germanium tetrabromide (GeBr₄) (I4̄2m, No. 121) | r2SCAN+D3(BJ) | volume of the conventional unit cell: 345.7 Å³ | number of atoms in the cell: 10
CsCl-type thallium(I) bromide | SCAN | volume of the unit cell (Z = 1): 62.96 Å³
K₂SrZn₂Se₂S₂ (Cm, No. 8) | SevenNet-0+D3(BJ) (machine-learned potential) | unit cell volume: 466.6 Å³ | number of atoms in the cell: 18
ScZrGe₂ (I4₁md, No. 109) | r2SCAN+rVV10 | volume of the unit cell (16 atoms): 300.2 Å³